Computed values

Crystal	Symmetry	Functional	Volume of the conventional unit cell [Å³]	Number of formula units Z	Volume per atom [Å³]
monoclinic SiO2 (silicon(IV) oxide)	No. 5	PBE	419.5	8	17.48